First-principles data

formula; symmetry; method; mean voltage for removing all the Li, by PBEsol+U+V [V]
Li2SnV3O8; Cc; PBEsol+U+V (each end's U and V by linear response); 3.62